- BaCaMg2Si2 [P-3m1, no. 164], 300 K: r2SCAN frequency below which heat is carried (50%) 49 cm-1, frequency below which heat is carried (90%) 232 cm-1
- InGaZnO4 [P2/m], Zn on Ga's site next to a vacancy of O, an ordered alloy: r2SCAN metastable transition level above valence band (0/-1) 1.86 eV
- Pb2ZnF6 [P4_2/ncm, no. 138]: r2SCAN volume 14.1 Å³ per atom
- Hf2TiN [Immm, no. 71], (103) surface: r2SCAN (remark: on (103), nearest to Hf) barrier to splitting adsorbed H2O in r2SCAN 0.12 eV, transition-state energy for splitting H2O in r2SCAN -0.687 eV
- Ca5Ge3O11 [P-1, no. 2], O-site N, Wyckoff position 2i (0.37, 0.34, 0.42): r2SCAN with HSE06 band edges emission width at 300 K (electron capture at charge 0) 0.73 eV
- Tl2B12H12 (thallium dodecahydro-closo-dodecaborate) [Fm-3, no. 202]: r2SCAN electron Frohlich coupling 6.20, hole Frohlich coupling 6.51, mean longitudinal polar phonon 14 meV
- Al2SiO4F2 [Pnma]: r2SCAN bulk modulus 165 GPa [lab value: bulk modulus 170.1 GPa (topaz, single crystal, 293 K, Reuss value from single-crystal elastic constants)]
- Sr3Al2Si2 [Immm]: r2SCAN resistivity at 300 K (a) 32 μΩ cm, resistivity at 300 K (b) 49 μΩ cm, resistivity at 300 K (c) 540 μΩ cm